Simulation summary

Calculations on SrMg2Sn2 (I4/mmm) with r²SCAN+SOC yield a cell volume V (Z = 2) of 281.3 Å³. With r²SCAN, we obtain for SrIn6Zn4 (P-6m2) a volume of the unit cell (Z = 1) of 252.1 Å³ and a volume per atom of 22.92 Å³.